First-principles data

When a randomly substituted solid solution of Ga₀.₀₃₁B₀.₉₆₉N (F4̄3m) is calculated with r²SCAN, the volume per atom is 6.0 A^3/atom. When Ti3MoGa2C2 (P3m1) is calculated with r²SCAN, the electron occupation of the 4p subshell per gallium atom is 2.2, the centre of gravity of the occupied Ga 4p states with respect to the Fermi energy is -2.87 eV, the electron occupation of the 2p subshell per carbon atom is 3.3 and the centre of gravity of the occupied C 2p states with respect to the Fermi energy is -4.06 eV.